When Ni$_{8}$ZnHg$_{5}$Ge$_{2}$ (Amm2) is calculated with DFT (PBEsol) (remark: doubtful: the cell and its end members may not have kept one structure), the mixing energy relative to Ni$_{4}$Zn$_{3}$Ge and Ni$_{4}$Hg$_{3}$Ge in the I4/mmm structure is 28.65 meV per atom.